Computed values

When La23RhAl72 (P-6m2, hexagonal) is calculated with GGA-PBEsol, the unit cell volume (96 atoms) is 2048 Å³.

We ran r²SCAN on Pd5Au4Bi (P4/mmm, tetragonal) and found that its unit cell volume (Z = 1) is 171.3 Å³.

When ScFe2O4 (I41/a, tetragonal) is calculated with PBE+U, the unit cell volume (28 atoms) is 303.5 Å³.

We ran HSE on KNaCu2Te2 (C2/m, monoclinic) and found that its unit cell volume is 320.0 Å³ and its number of formula units Z is 2.

We ran SCAN on beta′-MgAg and found that its unit cell volume (2 atoms) is 35.08 Å³ and its volume per atom is 17.54 Å³.

We ran r2SCAN+rVV10 on BaB2S (P4/nmm, tetragonal) and found that its unit cell volume (Z = 6) is 457.7 Å³ and its volume per atom is 19.07 Å³.

We ran GGA-PBEsol on Na2Te (P4/nmm, tetragonal) and found that its unit cell volume is 176.1 Å³, its number of formula units Z is 2 and its volume per atom is 29.35 Å³.

When NbTi4N5 (I4/mmm) is calculated with r²SCAN, the unit cell volume is 195.3 Å³, the number of formula units Z is 2 and the volume per atom is 9.765 Å³.